| compound | symmetry | method | result |
|---|---|---|---|
| Zr$_3$TiSe$_8$ (zirconium titanium selenide) | Cm | PBEsol | unit-cell volume 524.6 Å³; number of atoms in the cell 24; volume per atom 21.86 Å³ |
| AgBSnO$_4$ | I$\bar{4}$ | MS-PBEl | unit-cell volume (14 atoms) 192.8 Å³ |
| Zn-Pd-In compound ZnPd$_2$In | P4/mmm | LDA | unit-cell volume 60.23 Å³; number of atoms in the cell 4 |
| Co-Ir compound Co$_2$Ir | Cm | r2SCAN | unit-cell volume (12 atoms) 146.0 Å³ |
| AlBNAs | P$\bar{6}$m2 | PBE+D3(BJ) | unit-cell volume (4 atoms) 59.83 Å³ |
| Pd-Pt compound PdPt$_3$ | Pm$\bar{3}$m | PBE | unit-cell volume 62.11 Å³; number of atoms in the cell 4 |
| SnCN$_2$H$_5$IBr$_2$ | Pm | LDA | unit-cell volume (Z = 1) 212.9 Å³; volume per atom 17.74 Å³ |
| B2 LaMg | Pm-3m | HSE06 | unit-cell volume (Z = 1) 63.10 Å³ |